Ba3SrAg2 [C2/m]
functional: r²SCAN
cohesive energy per atom: 2.45 eV/atom
calculated density: 4.31 g/cm^3

Ba8Sr2Ca [#12]
functional: r²SCAN
cohesive energy per atom: 2.01 eV/atom
calculated density: 3.20 g/cm^3

ordered Ba0.6Ca0.4 [#161]
functional: r²SCAN
cohesive energy per atom: 1.99 eV/atom
calculated density: 2.81 g/cm^3

Ba2SrAl [#123]
functional: r²SCAN
cohesive energy per atom: 2.43 eV/atom
calculated density: 3.34 g/cm^3

BaSrPdSi [#160]
functional: r2SCAN+rVV10
cohesive energy per atom: 3.94 eV/atom
calculated density: 4.28 g/cm^3

CsK2 [#194]
functional: r²SCAN
cohesive energy per atom: 0.80 eV/atom
calculated density: 1.26 g/cm^3

FeVSe3 [#1]
functional: r2SCAN+rVV10
cohesive energy per atom: 4.21 eV/atom
calculated density: 5.30 g/cm^3

GdCo2Ge2 [#139]
functional: r²SCAN
cohesive energy per atom: 4.77 eV/atom
calculated density: 8.88 g/cm^3

BS (boron monosulfide) [#42]
functional: AFQMC
cohesive energy per atom: 5.017 eV/atom

51R-SiC [R3m]
functional: r²SCAN
cohesive energy per atom: 6.44 eV/atom
calculated density: 3.22 g/cm^3
measured: density = 3.218 g/cm³ (51R, 300 K); SiC (zinc blende, F-43m): cohesive energy = 1185 kJ/mol

ordered Sr0.25Ca0.75 [#12]
functional: r²SCAN
cohesive energy per atom: 1.99 eV/atom
calculated density: 1.86 g/cm^3